Q: What does PET-MAD-S 1.6 (machine-learned potential) give for GaInN2 [P4/mmm]?
A: The unit cell volume is 44.36 Å³ and the number of formula units Z is 1.

Task: estimate the GGA-PBEsol result for Ge2Ir2Nb [I4/mmm].
Answer: unit cell volume (10 atoms) 159.5 Å³ and volume per atom 15.95 Å³